* trigonal KLiTcCl6 (space group P-31c): r²SCAN+rVV10 in-plane (ab) electron effective mass 11 m_0, electron effective mass along c 40 m_0
* Rb2TlYCl6 (space group P21/c): r²SCAN+rVV10 electron effective mass m_e* along the b direction 0.70 m_0, effective mass m_n* for electrons 2° away from the a axis 1.1 m_0, m_e* at 2° from the ab-plane normal 2.0 m_0
* trigonal Rb3Pb2NiF9 (space group P-3m1): r²SCAN+U in-plane (ab) electron effective mass 1.7 m_0, electron effective mass along c 1.6 m_0
* betaII-lithium iron silicate: r²SCAN+U electron effective mass along c 0.62 m_0, electron effective mass m_e* along the b direction 0.65 m_0, electron effective mass m_e* along the a direction 0.93 m_0
* monoclinic K4BiNp3O12 (space group C2/m): r2SCAN meta-GGA m_e* at 2° from c 2.8 m_0, electron effective mass m_e* along the b direction 11 m_0, m_n* at 2° to the bc-plane normal 11 m_0
* PtTiO4 (space group I41md): r2SCAN meta-GGA in-plane (ab) electron effective mass 1.1 m_0, electron effective mass along c 0.97 m_0
* lacroixite (NaAl(PO4)F): r2SCAN meta-GGA electron effective mass m_e* along the b direction 0.48 m_0, electron effective mass along c 0.48 m_0, m_e* (⊥ bc) 0.51 m_0
* GdCrON (space group Pca21): r2SCAN meta-GGA electron effective mass m_e* along the a direction 1.3 m_0, electron effective mass along c 1.6 m_0, electron effective mass m_e* along the b direction 3.0 m_0
* tetragonal AgBS2 (space group I-42d): r2SCAN meta-GGA in-plane (ab) electron effective mass 0.42 m_0, electron effective mass along c 0.33 m_0
* triclinic La4As2O4S5 (space group P1): r2SCAN meta-GGA effective mass m_n* for electrons 2° away from the a axis 0.91 m_0, m_e* at 7° from the ab-plane normal 12 m_0, electron effective mass at 8° from the b axis 19 m_0
* monoclinic Li2Mn3GeO8 (space group C2/m): r²SCAN+U electron effective mass m_e* at 14° to [10−1] 0.79 m_0, electron effective mass m_e* at 23° to [101] 1.3 m_0, electron effective mass m_e* along the b direction 1.5 m_0
* trigonal CoCrO4H2 (space group P-3m1): r²SCAN+U in-plane (ab) electron effective mass 2.4 m_0, electron effective mass along c 16 m_0